Computed values

When indium(III) selenide [Cm, no. 8] (carriers: both) is calculated with HSE06, the least vertical distance from the holes' band to the next, near its edge, in HSE06 is 0.08 eV, the contrast between the electrons' and the holes' directions in HSE06 is 33.0 and the mean mass of the heavier carrier in HSE06 is 0.81 mₑ.